Computed values

We ran EAM (force field) on Ta2Al3 (space group Cmcm) (remark: doubtful: it relaxed to a cell whose proportions differ from the given one's by over 8%) and found that its volume of the conventional unit cell is 362.3 Å³ and its number of formula units Z is 4.
We ran r²SCAN+rVV10 on Ga3SbAs2 (space group Imm2) and found that its conventional cell volume (Z = 2) is 292.4 Å³ and its volume per atom is 24.37 Å³.
We ran DFT-PBEsol on NbMnO4 (space group #13) (remark: not the ground state) and found that its volume of the unit cell (12 atoms) is 127.5 Å³.
We ran DFT-PBE on ZrHfS4 (space group #119) and found that its unit cell volume is 289.0 Å³, its number of atoms in the cell is 12 and its volume per atom is 24.08 Å³.
We ran DFT-PBE on PbNdCa2N (space group #123) and found that its volume of the conventional unit cell is 121.9 Å³ and its number of formula units Z is 1.
When Bi2PTeI (space group #160) is calculated with rev-vdW-DF2, the cell volume (hexagonal axes) is 486.6 Å³ and the number of atoms in the cell is 15.
We ran optB86b-vdW on ThLuO3I (space group #129) and found that its unit cell volume (12 atoms) is 224.9 Å³.
We ran PW91 on AgCd (space group Pm-3m) and found that its conventional cell volume (Z = 1) is 38.61 Å³.
We ran DFT-r2SCAN on BaMg6Si2 (space group P4/mmm) and found that its conventional cell volume (9 atoms) is 210.8 Å³.
When CoMnLuB2 (space group #119) is calculated with DFT-r2SCAN, the cell volume V (Z = 2) is 111.4 Å³.
We ran DFT-PBEsol on Co4TiLiSi2 (space group #123) and found that its volume of the unit cell is 85.10 Å³ and its number of atoms in the cell is 8.
When CdRh3 (space group #194) is calculated with mBEEF, the unit cell volume is 119.2 Å³ and the number of atoms in the cell is 8.
When Pt2NiAgCo8 (space group P2/m) is calculated with MACE-MPA-0 (machine-learned potential), the cell volume is 149.4 Å³ and the number of atoms in the cell is 12.
When Ga2Tl2SeTe3 (space group #42) is calculated with MACE-MPA-0 (machine-learned potential), the conventional cell volume (32 atoms) is 1013 Å³ and the volume per atom is 31.66 Å³.
We ran DFT-PBEsol on B3AlP2Sb2 (space group #156) and found that its cell volume V is 132.8 Å³ and its number of formula units Z is 1.
We ran SevenNet-0 (machine-learned potential) on hexagonal WO3 (space group P6/mmm) and found that its volume of the unit cell (Z = 3) is 188.4 Å³ and its volume per atom is 15.70 Å³.
When SnIrNiMn (space group #47) is calculated with DFT (LDA), the volume of the conventional unit cell is 55.77 Å³ and the number of atoms in the cell is 4.
When InBi3Se6 (space group #156) is calculated with r²SCAN+rVV10, the conventional cell volume (10 atoms) is 292.5 Å³ and the volume per atom is 29.25 Å³.
When Pd2BaGeSb (space group #129) is calculated with DFT-r2SCAN, the unit-cell volume is 228.1 Å³ and the number of atoms in the cell is 10.
When InY2N (space group #63) is calculated with DFT-r2SCAN, the unit cell volume (16 atoms) is 328.2 Å³.
When HgCl (space group I4/mmm) is calculated with r²SCAN+rVV10, the unit cell volume (8 atoms) is 214.3 Å³.
We ran r²SCAN+rVV10 on Cu4SrAs2 (space group #166) and found that its cell volume (hexagonal axes) is 348.0 Å³ and its number of formula units Z is 3.
When W4S6TeSe (space group #6) is calculated with r²SCAN+D3(BJ), the cell volume is 230.2 Å³ and the number of formula units Z is 1.
When MoReNa2O6 (space group #148) is calculated with SevenNet-0 (machine-learned potential), the unit cell volume (hexagonal axes) is 360.2 Å³ and the number of formula units Z is 3.